First-principles data

Within r2SCAN+rVV10, melt-quenched amorphous germanium-phosphorus-tellurium-selenium (30 at.% Ge, 10 at.% P, 43 at.% Te and 17 at.% Se) (remark: a learned potential made the glass) is found to have a dens. of 4.98 g/cm^3.

Within r2SCAN+U, SrLaFeRuO6 in Pc (remark: without LO-TO splitting) is found to have a highest optical phonon frequency at Γ of 700 cm^-1.

Within r2SCAN+rVV10 with HSE06 band edges, a film of Ir(111) on Ta₂O₅(110) is found to have a φBn of 2.17 eV.

GeSi₃O₈ in No. 154 was studied in r2SCAN, where its powder d_eff equals 0.42 pm/V, its d_max for E(2ω) ∥ E(ω) equals 0.60 pm/V and its Miller's ratio equals 0.122 pm/V.

Within r2SCAN with HSE06 band edges, a Ga self-interstitial (Gaᵢ) in monoclinic Ga₂S₃ in No. 9 (remark: further charges may be stable) is found to have a full width at half maximum of the emission band at 300 K for hole capture at charge +2 of 0.51 eV.

Within r2SCAN, PuSeS in P21/c is found to have a Pu 6d PDOS per atom integrated over occupied states of 2.0, a Pu 5f PDOS per atom integrated over occupied states of 5.3, a band center ε_5f − EF of occupied Pu states of -1.24 eV, a Se 4p PDOS per atom integrated over occupied states of 4.1, a band center ε_4p − EF of occupied Se states of -3.79 eV and a S 3p PDOS per atom integrated over occupied states of 4.5.

Within r2SCAN+rVV10, melt-quenched amorphous germanium-arsenic-tellurium (18 at.% Ge, 42 at.% As and 40 at.% Te) (remark: a learned potential made the glass; its conductivities tend to be high) is found to have a k_min(300 K) in the Cahill-Pohl model of 0.28 W/mK, a high-T Cahill-Watson-Pohl minimum thermal conductivity of 0.29 W/mK, a longitudinal speed of sound of 2.42 km/s and a transverse speed of sound of 1.34 km/s.

Within r2SCAN, the Y-Mg-Ag compound Y₃Mg₂Ag in No. 123 is found to have a reflectivity (450 nm) of 47 %, a reflectivity (550 nm) of 52 %, a reflectivity (633 nm) of 53 % and a reflectivity (650 nm) of 53 %.

Within r2SCAN, B2 YZn in No. 221 is found to have a 1D u_rms(Y) at 0 K of 0.043 Å and a 1D u_rms(Zn) at 0 K of 0.052 Å.

Within r2SCAN, the (101) face of lanthanum manganese nitride (LaMnN₂) in No. 59 (La-terminated, with MnN beneath, from the bulk band edges) (remark: The ionisation energy lies outside the usual range, so it may be wrong) is found to have a VBM depth below vacuum of 1.78 eV.

scandium hafnium nitride (Sc₂Hf₃N₄) in No. 12 was studied in r2SCAN, where its shear modulus μ equals 135 GPa and its elastic modulus equals 332 GPa.

Within r2SCAN, protactinium uranium oxide (PaU₂O₈) in No. 51 is found to have a V/N of 15.5 Å^3/atom.

Pd₂OCl₂ in No. 141 was studied in r2SCAN, where its energy above the convex hull equals 26 meV per atom, its cohesive energy equals 3.34 eV atom⁻¹ and its mass per unit volume equals 4.97 g/cm^3.

the Mg-Rh-Cu compound Mg₃Rh₂Cu in No. 65 was studied in r2SCAN+rVV10, where its magnetic moment per atom equals 0.00 μB/atom.

Hg2AgAlTe4 in I-42m was studied in PBEsol, where its E_form equals -0.22 eV atom⁻¹.

C₂₈H₂₀N₄O₁₀ in No. 2 was studied in r2SCAN+rVV10, where its V/N equals 9.2 Å^3/atom.